Simulation summary

## Zn2SnGeAs4 [I-4], neutral Sn vacancy, Sn-rich
r²SCAN results
remark: ends as As on Sn's site beside a vacancy of As
change of net moment: 0.0 μB

## BaHfSi3O9 [P-6c2], neutral Si vacancy, Si-rich
r²SCAN results
change of net moment: 0.0 μB

## La3CuGeS7 [P63], neutral Ge vacancy, Ge-rich
r²SCAN results
change of net moment: 0.0 μB

## Pd3P2S8 [P-3m1], neutral Pd vacancy, Pd-rich
r²SCAN+rVV10 results
change of net moment: 0.0 μB

## BaB2S3O13 [Pnma], neutral S vacancy, site 8d at 0.15 0.56 0.06, S-rich
r²SCAN results
change of net moment: 0.0 μB

## PdGeS3 [C2/m], neutral Ge vacancy, Ge-rich
r²SCAN+rVV10 results
remark: ends as S on Ge's site beside a vacancy of S
change of net moment: 0.0 μB

## Ag2SnTeS2 [Imm2], neutral Sn vacancy, Sn-rich
r²SCAN+rVV10 results
change of net moment: 0.0 μB